Calculated properties

Calculations on BiLaSb2 (P4/mmm, No. 123) with r2SCAN+rVV10 yield a reflectivity at 450 nm of 64 %, a reflectivity at 550 nm of 65 %, a reflectivity at 633 nm of 65 % and a reflectivity at 650 nm of 65 %. With r2SCAN meta-GGA, we obtain for Ni3RuAl4 (P4/mmm) a reflectivity at 450 nm of 47 %, a reflectivity at 550 nm of 51 %, a reflectivity at 633 nm of 47 % and a reflectivity at 650 nm of 46 %. With r2SCAN meta-GGA, we obtain for MnNiTe (F-43m, No. 216) a reflectivity at 450 nm of 51 %, a reflectivity at 550 nm of 47 %, a reflectivity at 633 nm of 43 % and a reflectivity at 650 nm of 43 %. Calculations on Pd2CaBa2 (Immm, No. 71) with r2SCAN meta-GGA yield a reflectivity at 450 nm of 42 %, a reflectivity at 550 nm of 46 %, a reflectivity at 633 nm of 47 % and a reflectivity at 650 nm of 47 %. With r2SCAN meta-GGA, we obtain for Zn3PtNb2 (P6_3/mmc, No. 194) a reflectivity at 450 nm of 53 %, a reflectivity at 550 nm of 53 %, a reflectivity at 633 nm of 58 % and a reflectivity at 650 nm of 58 %. With r2SCAN meta-GGA, we obtain for HfPt6Sb (P4/mmm) a reflectivity at 450 nm of 56 %, a reflectivity at 550 nm of 56 %, a reflectivity at 633 nm of 55 % and a reflectivity at 650 nm of 55 %. With r2SCAN meta-GGA, we obtain for ZnRu (P4/nmm, No. 129) a reflectivity at 450 nm of 67 %, a reflectivity at 550 nm of 64 %, a reflectivity at 633 nm of 64 % and a reflectivity at 650 nm of 64 %. With r2SCAN meta-GGA, we obtain for Pd2ScSi2 (P4/nmm, No. 129) a reflectivity at 450 nm of 49 %, a reflectivity at 550 nm of 48 %, a reflectivity at 633 nm of 50 % and a reflectivity at 650 nm of 48 %. Calculations on Al3ZnPa2 (P6_3/mmc, No. 194) with r2SCAN meta-GGA yield a reflectivity at 450 nm of 56 %, a reflectivity at 550 nm of 57 %, a reflectivity at 633 nm of 63 % and a reflectivity at 650 nm of 64 %. With r2SCAN+U+rVV10, we obtain for VTlF2 (R-3m, No. 166) a reflectivity at 450 nm of 62 %, a reflectivity at 550 nm of 60 %, a reflectivity at 633 nm of 59 % and a reflectivity at 650 nm of 59 %. Calculations on Al2RePa (P2_1/m, No. 11) with r2SCAN meta-GGA yield a reflectivity at 450 nm of 53 %, a reflectivity at 550 nm of 57 %, a reflectivity at 633 nm of 55 % and a reflectivity at 650 nm of 55 %. With r2SCAN meta-GGA, we obtain for Y2Zn17 (R-3m) a reflectivity at 450 nm of 67 %, a reflectivity at 550 nm of 59 %, a reflectivity at 633 nm of 59 % and a reflectivity at 650 nm of 59 %.